Computed values

crystal, space group, functional, result
rhombohedral Sr3Ca5Ni2S12, R32, r²SCAN, conventional cell volume (hexagonal axes) 1454 Å³; number of formula units Z 3; volume per atom 22.02 Å³
tetragonal InAl4Sb5, I-4m2, GGA-PBEsol, conventional cell volume 603.7 Å³; number of formula units Z 2; volume per atom 30.18 Å³
orthorhombic HfSnO4, Cmmm, LDA, conventional cell volume 144.6 Å³; number of atoms in the cell 12; volume per atom 12.05 Å³
triclinic W2MoO2Br11, P-1, r2SCAN+rVV10, conventional cell volume (Z = 4) 1798 Å³; volume per atom 28.10 Å³
monoclinic Li4AlTcO6, C2, r²SCAN, conventional cell volume 206.4 Å³; number of formula units Z 2
tetragonal Mg2Y3Hf, P4/mmm, MACE-MPA-0 (machine-learned potential), conventional cell volume 164.3 Å³; number of atoms in the cell 6
SrAg8Al4, I4/mmm, r²SCAN, conventional cell volume (26 atoms) 472.7 Å³
hexagonal FeCo2, P-6m2, PET-OMat-S (machine-learned potential), conventional cell volume (6 atoms) 60.05 Å³; volume per atom 10.01 Å³